DFT-r2SCAN predicts that orthorhombic CoMnGe (temperature: 300 K) has a phonon frequency below which 50% of the heat is carried of 67 cm-1 and a phonon frequency below which 90% of the heat is carried of 190 cm-1.

r2SCAN+D4 gives the W6Ta (10-10) surface (#166) a WF of 4.2 eV.

r2SCAN+U predicts that NpPdHg2O6 (#12) has a 5f orbital population per Np atom (occupied states) of 3.6, an occupied Np 5f band centre relative to the VBM of -2.08 eV, a 2p orbital population per O atom (occupied states) of 4.7 and an occupied O 2p band centre relative to the VBM of -3.17 eV.

DFT-r2SCAN predicts that InAuAg2Sr (#44) has a PDOS(EF) of strontium 4d orbitals per eV per atom of Sr of 0.35, a PDOS(EF) of silver 4d orbitals per eV per atom of Ag of 0.040, a PDOS(EF) of gold 5d orbitals per eV per atom of Au of 0.059, a PDOS(EF) of indium 5s orbitals per eV per atom of In of 0.087 and a PDOS(EF) of indium 5p orbitals per eV per atom of In of 0.62.

DFT-r2SCAN gives AgTmSe2 (#19) (remark: without LO-TO splitting) a highest Γ-point phonon frequency of 206 cm-1.

DFT-r2SCAN predicts that Sn3Ag4MgLa2 (#115) has a (ρλ)_max (worst transport axis) of 32.6 ×10⁻¹⁶ Ω m².

DFT-r2SCAN gives Al2Pd4YCa (#187) a mean atomic volume of 19 Å³/atom.

DFT-r2SCAN predicts that AlLa3O6 (#36) has an average atomic basin volume of lanthanum from Bader analysis of 18.7 Å^3, an average atomic basin volume of aluminum from Bader analysis of 3.7 Å^3 and an average atomic basin volume of oxygen from Bader analysis of 15.9 Å^3.